DFT results

We ran r2SCAN on Cs1 Ir1 Nb1 O6 (Imma) and found that its density of states effective mass for electrons is 2.2 m₀, its conduction-band effective DOS at 300 K is 8.2e+19 cm⁻³, its ΔE to next CB (same spin) is 0.33 eV, its effective mass of holes is 6.0 m₀, its hole DOS effective mass is 5.9 m₀ and its 300 K effective density of valence-band states N_V is 3.6e+20 cm⁻³.